[r2SCAN+DMFT at 600 K with a fixed double counting, paramagnetic, from the conductivity under 0.5 eV] Heusler SnFeRu2: plasma energy of the conductivity under 0.5 eV by DMFT = 3.88 eV